Calculated properties

Compound	Symmetry	expt.	Functional	Result
TaCaO2N	Pmc21	-	r²SCAN	dE_g/dT at room temperature -0.23 meV/K; band gap ZPR -323 meV; Eg(300 K) − Eg(static lattice) -358 meV; ΔEg (0 K → 300 K) -35 meV; average electronic dielectric constant 6.10
rock-salt CaO	Fm-3m	-	r²SCAN	thermal expansion contribution to the band gap temperature coefficient at room temperature 0.01 meV/K; thermal-expansion term of the zero-point band-gap renormalisation 2 meV; implicit (lattice dilation) shift of Eg at room temperature from its static-lattice value 3 meV
scheelite-type BaMoO4	I41/a	-	r²SCAN	fixed-lattice el-ph contribution to dE_g/dT at room temperature -1.51 meV/K; band gap ZPR at fixed lattice parameters -682 meV; electron-phonon renormalization of the band gap at room temperature (fixed lattice) -973 meV
ordered Mg0.75Zn0.25O	P4/mmm	-	r²SCAN	thermal expansion contribution to the band gap temperature coefficient at room temperature -0.21 meV/K; thermal-expansion term of the zero-point band-gap renormalisation -64 meV; implicit (lattice dilation) shift of Eg at room temperature from its static-lattice value -98 meV
FeMg2H6	Fm-3m	-	r²SCAN	fixed-lattice el-ph contribution to dE_g/dT at room temperature -0.53 meV/K; band gap ZPR at fixed lattice parameters -484 meV; electron-phonon renormalization of the band gap at room temperature (fixed lattice) -562 meV
ordered Mg0.25Zn0.75O	Cm	-	r²SCAN	dE_g/dT at room temperature -0.45 meV/K; band gap ZPR -299 meV; Eg(300 K) − Eg(static lattice) -372 meV; ΔEg (0 K → 300 K) -73 meV; average electronic dielectric constant 3.80
BS2	P21/c	-	r²SCAN	fixed-lattice el-ph contribution to dE_g/dT at room temperature -0.52 meV/K; band gap ZPR at fixed lattice parameters -143 meV; electron-phonon renormalization of the band gap at room temperature (fixed lattice) -252 meV
wurtzite ZnTe	-	ZnTe (F-43m): electronic permittivity 7.4	r²SCAN	dE_g/dT at room temperature -0.50 meV/K; band gap ZPR -59 meV; Eg(300 K) − Eg(static lattice) -175 meV; ΔEg (0 K → 300 K) -116 meV; average electronic dielectric constant 7.60
PtGeSe	Pca21	-	r²SCAN	thermal expansion contribution to the band gap temperature coefficient at room temperature -0.09 meV/K; thermal-expansion term of the zero-point band-gap renormalisation -13 meV; implicit (lattice dilation) shift of Eg at room temperature from its static-lattice value -32 meV
Cu2SiS3	Cmc21	-	r²SCAN	thermal expansion contribution to the band gap temperature coefficient at room temperature -0.04 meV/K; thermal-expansion term of the zero-point band-gap renormalisation -9 meV; implicit (lattice dilation) shift of Eg at room temperature from its static-lattice value -16 meV
ilmenite-type ZnGeO3	R-3	-	r²SCAN	thermal expansion contribution to the band gap temperature coefficient at room temperature -0.20 meV/K; thermal-expansion term of the zero-point band-gap renormalisation -66 meV; implicit (lattice dilation) shift of Eg at room temperature from its static-lattice value -101 meV